Simulation summary

crystal, space group, system, functional, remark, result, experiment
Ca6Bi2AsP, P21/c, -, r2SCAN+rVV10, -, √⟨u²⟩ per Cartesian component for Ca at 298 K 0.135 angstrom; √⟨u²⟩ per Cartesian component for Bi at 298 K 0.128 angstrom; √⟨u²⟩ per Cartesian component for As at 298 K 0.101 angstrom; √⟨u²⟩ per Cartesian component for P at 298 K 0.100 angstrom, -
trippkeite copper(II) metaarsenite, -, -0.75% equibiaxial strain in (110), r2SCAN+D3(BJ), -, "directionally averaged hole effective mass (harmonic mean) 2.479 mₑ; max. atomic spin moment ms 0.674 μB; E_strain 0.876 meV/atom; average in-plane normal stress (+ tensile, − compressive) -1.071 GPa", -
Cr₄Rh₅Ir₄, I4/m, -, DFT (r2SCAN), -, density of electronic states at εF 0.86 per eV per atom, -
Zn₂SeS, P4̄m2, "interstitial hydrogen atom, growth conditions most conducive to defect formation", r2SCAN with HSE06 band edges, -, defect formation energy with EF halfway between the VBM and CBM 1.88 eV, -
Mg₂Ni₂Sn, C2/c, -, hybrid DFT (HSE06), -, calculated band gap 0.0 eV, -
Sr₄MgRe₂O₁₂, R3̄m, -, DFT (r2SCAN), -, r2SCAN-calculated gap in the absence of spin-orbit effects 2.25 eV, -
full-Heusler Pd₂HfIn, -, -, DFT (r2SCAN), -, incompressibility 161 GPa, -
Rb₂CuPuBr₆, C2/m, -, r2SCAN+rVV10, -, energy above hull (E_hull) 58 meV/atom; cohesive energy Ec 3.47 eV atom⁻¹; mass density 4.85 g/cc; E_form (SOC) -1.627 eV atom⁻¹, -
Ti₅Ru₆Sb, Immm, -, DFT (r2SCAN), -, density of electronic states at εF 0.24 per eV per atom, -
ScIr₃, I4/mmm, -, DFT (r2SCAN), -, Fermi-level DOS including spin-orbit effects 0.65 per eV per atom; cohesive energy with SOC 6.42 eV atom⁻¹, -
Sn₆GeF₁₆, C2/c, -, r2SCAN+rVV10, -, calculated direct gap Eg^dir 4.00 eV; calculated band gap with SOC 3.98 eV, -
Ba₄Cu₅Ag, P2₁/m, -, DFT (r2SCAN), -, mass density 5.58 g/cc; energy relative to the most stable decomposition products 48 meV/atom; cohesive energy Ec 3.08 eV atom⁻¹; DOS at EF 0.63 per eV per atom, -
YCoSiN, P4/nmm, -, DFT (r2SCAN), -, L* value 64; colour parameter a* -4; b* value -2; CIELAB chroma C* 4, -
hexagonal close-packed technetium, -, -, PBE+D3, -, incompressibility 319 GPa, "bulk modulus 278 GPa (hcp, polycrystal, 298 K)"
Hf₀.₆Mg₀.₂₃Ti₀.₁₂Si₀.₀₅O₁.₇₇ glass, -, -, r2SCAN+rVV10, a learned potential made the glass; this method failed its lab check; its conductivities tend to be low, AF thermal conductivity at 100 K 0.391 W/m-K; AF thermal conductivity at 150 K 0.559 W/m-K; AF thermal conductivity at 200 K 0.689 W/m-K; AF thermal conductivity at 250 K 0.784 W/m-K; AF thermal conductivity at 400 K 0.937 W/m-K; AF thermal conductivity at 500 K 0.985 W/m-K, -
HgNiCoF6, P-31c, -, r2SCAN+U, -, energy above hull (E_hull) 26 meV/atom; mass density 6.08 g/cc; E_form (SOC) -2.065 eV atom⁻¹, -
KNdTe4, P4/nbm, at 300 K, r2SCAN+rVV10, -, median group velocity of heat-carrying phonons along the direction of highest thermal conductivity 1.4 km s⁻¹; median lifetime of phonons carrying heat along the best-conducting direction 9.8 ps, -
Hf₂CN, P4/nmm, -, DFT (r2SCAN), -, E_f -1.6 eV atom⁻¹, -
FeNi4Cu3, I4/mmm, -, DFT (r2SCAN), -, logarithmic volume derivative of the magnetic moment 0.63; bulk modulus of elasticity 192 GPa, -
SrTi₇Ta₈C₁₆(013̄), P1̄, -, DFT (r2SCAN), -, E_surf 1.3 J/m^2, -
Ca₂AgZn₃, Fmmm, -, DFT (r2SCAN), -, ⟨V_Bader⟩(Ca) 14.7 Å3; ⟨V_Bader⟩(Ag) 29.4 Å3; ⟨V_Bader⟩(Zn) 24.6 Å3, -
Be₄TeO₇, F4̄3m, temp. 300 K, DFT (r2SCAN), -, κ_lat 68 W/m-K; phonon thermal conductivity of the isotopically pure crystal 72 W/m-K; polycrystalline lattice thermal conductivity (100 nm grain size) 29 W/m-K; lattice thermal diffusivity 26 mm²/s; CV 2.60 MJ/(m³ K); heat-capacity-weighted mean anharmonic linewidth relative to frequency (%) 0.33, -
V₄SnGeC₂, P6̄m2, -, DFT (r2SCAN), -, L* value 76; colour parameter a* 0.00; b* value 5; CIELAB chroma C* 5, -
CsRbRuF6, P312, -, r2SCAN shifted to the HSE06 gap, -, calculated absorption onset relative to the band gap 3.56 eV; direct absorption onset at α = 10 μm⁻¹ 6.41 eV; α at 589 nm (direct transitions only) 0.00 per μm; ideal PCE at 0.5 μm absorber thickness (direct transitions only) 1.1 %, -